[SevenNet-0 (machine-learned potential)] F6 Na3 Tl1 in Fm-3m: volume of the unit cell (Z = 4) = 667.9 Å³
[SevenNet-l3i5 (machine-learned potential)] Cd2 S3 Te1 Zn2 in R3m: unit-cell volume (hexagonal axes) = 605.0 Å³, number of formula units Z = 3
[LAK] indium mononitride (InN): cell volume V (4 atoms) = 64.79 Å³, volume per atom = 16.20 Å³
[r2SCAN+U] Hf1 O6 Sc1 V2 in P1: cell volume V (10 atoms) = 112.9 Å³, volume per atom = 11.29 Å³
[DFT (r2SCAN)] Br1 Cu5 Te2 in Pnma: conventional cell volume = 1237 Å³, number of formula units Z = 8
[DFT (r2SCAN)] Sr3Cd2 in P4/mbm: conventional cell volume = 385.5 Å³, number of atoms in the cell = 10, volume per atom = 38.55 Å³
[DFT (LDA)] Ge5 N8 Si1 in F-43m: unit cell volume = 541.3 Å³, number of formula units Z = 4
[DFT (PBEsol)] As1 Li6 P1 in P-6m2: conventional cell volume = 120.0 Å³, number of atoms in the cell = 8